- BaV2SbO8 in P-3, trigonal: r2SCAN+U ΔHf -2.37 eV per atom
- AuNiO2 in P63/mmc: DFT-PBEsol ΔHf -0.60 eV per atom
- Sn3Si5 in R3m, rhombohedral: rev-vdW-DF2 ΔHf 0.19 eV per atom
- Cd4Hg2Se4TeS in Cm, monoclinic: PET-MAD-S 1.6 (machine-learned potential) ΔHf -0.57 eV per atom